Calculated properties

r2SCAN+SOC predicts that a neutral Ti-on-Hf antisite in HfTi3C2 (space group P63/mmc) (48-atom cell) has an average DOS within approximately ±0.4 eV of the Fermi level of 0.598 states/eV per atom. r2SCAN shifted to the HSE06 gap predicts that RuMgK₂H₆ (space group No. 164) has a refractive index at 589 nm (E ⊥ c) of 1.76 and a refractive index nc at 589 nm of 1.91. r2SCAN+rVV10 shifted to the HSE06 gap gives AuRbBr₃ (space group No. 12) a b-axis refractive index at 589 nm of 1.30, a n(589 nm) at 6° from c of 1.87 and a refractive index n for 589 nm light polarised nearly normal to the b–c plane of 2.25. r2SCAN+rVV10 predicts that P-3m1 BaMg2Bi2(10-11) on P-3m1 SrMg2Bi2(10-11) has a work of separation W_sep of 0.974 J/m², a d_min (film–substrate) of 2.93 Å and a dipole potential step across the interface of -0.190 eV. HSE06 + SOC predicts that electrons in ZnSrOSe (space group No. 186) has a Seebeck coefficient at 900 K and a carrier concentration of 1e+18 cm⁻³ of -451 μV/K, a Seebeck coefficient at 900 K and a carrier concentration of 1e+19 cm⁻³ of -258 μV/K and a Seebeck coefficient at 900 K and a carrier concentration of 1e+20 cm⁻³ of -104 μV/K. r2SCAN + SOC gives PbTlI₃ (space group No. 63) an undoped thermopower at 900 K with ∇T along a of -775 μV/K, a Sb (undoped, 900 K) of -646 μV/K and a thermopower S (undoped, c direction, 900 K) of -351 μV/K. r2SCAN predicts that LaBa₂B₁₈ (space group No. 123) has an optical dielectric constant (real part, 633 nm) of 7.8 and an imaginary part of the dielectric constant at a wavelength of 633 nm of 1.1. r2SCAN gives Pt₂Ni (space group No. 62) a magnetic moment of 0.54 μ_B/atom.